crystal  symmetry  method  result
ScAuAg  I4mm, no. 107  PET-OMat-S (machine-learned potential)  volume of the unit cell (Z = 2) 112.9 Å³; volume per atom 18.82 Å³
Pd10MgZn  C2/m, no. 12  MACE-MPA-0 (machine-learned potential)  conventional cell volume 370.8 Å³; number of formula units Z 2; volume per atom 15.45 Å³
AuCu2Mg  F222, no. 22  PBEsol  volume of the unit cell (Z = 4) 226.8 Å³
BiBr3  C2/m, no. 12  r²SCAN+D4  unit-cell volume (Z = 4) 579.5 Å³; volume per atom 36.22 Å³